DFT results

## Cd3Zn5 (Pmm2), at 6 GPa
DFT (PBEsol) results
longest distance from Cd to its first shell of neighbours: 2.909 Å
change in volume: -6.599 %

## Ca2CrWO6 (P2_1/c)
r2SCAN+U+rVV10 results
formation energy: -2.81 eV/atom

## 2H-NaTaS2, temperature: 300
Boltzmann equation in PET-MAD, on a structure that the potential relaxed and DFT didn't results
mean lattice thermal conductivity at 300 K by the Boltzmann equation in a learned potential: 14.40 W/(m K)
lattice thermal conductivity in its best direction at 300 K by the Boltzmann equation in a learned potential: 18.61 W/(m K)
lattice thermal conductivity in its worst direction at 300 K by the Boltzmann equation in a learned potential: 5.96 W/(m K)
ratio of the best direction's lattice thermal conductivity to the worst's at 300 K by the Boltzmann equation in a learned potential: 3.12
mean lattice thermal conductivity with one isotope of each element at 300 K by the Boltzmann equation in a learned potential: 14.45 W/(m K)
mean width of the phonons, as a share of their frequency, at 300 K by the Boltzmann equation in a learned potential: 1.0 %

## nickel disilicide (NiSi2) (Fm-3m), at 2 GPa
DFT (r2SCAN) results
lowest optical phonon at the zone centre (negative if imaginary): 325.9 cm⁻¹
electron-phonon coupling constant λ: 0.264
electrons' mean free path at 300 K: 14.60 nm